Experimentally, SiO2 (amorphous) has an electron mass of 0.5 m_e (film, tunnelling effective mass, thermally grown thin oxide, Fowler-Nordheim tunnelling). r2SCAN gives β-cristobalite SiO<sub>2</sub> in I-42d (-1% strain applied along the [001] axis) an electron effective mass m* of 0.54 mₑ.